First-principles data

NaCdAs (Pnma, orthorhombic), Cd-on-As antisite defect, growth conditions giving the lowest defect formation energy by r2SCAN with HSE06 band edges → midgap formation energy 0.84 eV
CaO(100) (Fm-3m) on top of AlInP2(100) (P-4m2) [zincblende (110)] by r2SCAN+rVV10 with HSE06 band edges → valence-band offset (film minus the substrate) -2.12 eV, conduction-band offset (film minus the substrate) 1.00 eV
Zr3ZnN (Cmcm) by r2SCAN → Zr 4d electron count per atom (filled states) 3.0, normalized first moment of the occupied Zr 4d projected density of states about EF -1.97 eV, Zn 3d electron count per atom (filled states) 9.9, normalized first moment of the occupied Zn 3d projected density of states about EF -7.18 eV, N 2p electron count per atom (filled states) 4.1, normalized first moment of the occupied N 2p projected density of states about EF -4.87 eV
Fe2Ni3Pt2 (C2/m, monoclinic) by r2SCAN → magnitude of ms(Fe) with SOC 3.18 μ_B, magnitude of ms(Ni) with SOC 0.80 μ_B, magnitude of ms(Pt) with SOC 0.39 μ_B, total spin mag. moment incl. SO coupling 9.11 μB per formula unit